Calculated properties

Calculations on Sb3GaS3Se3 (space group R3) with HLE16 yield a hole mass (harmonic mean over directions) of 2.957 m_e.